Computed values

VWFe (P4/nmm) was studied in PBEsol, where its total magnetic moment per formula unit equals 1.61 μB. CuBS2 (I-42d) was studied in r2SCAN, where its total magnetic moment per formula unit equals 0.00 μB. CaFe4Sn6 (Fmm2) was studied in r2SCAN, where its total magnetic moment per formula unit equals 0.00 μB. Ba5Eu8Zn4O21 (I4/m) was studied in r2SCAN, where its total magnetic moment per formula unit equals 48.00 μB.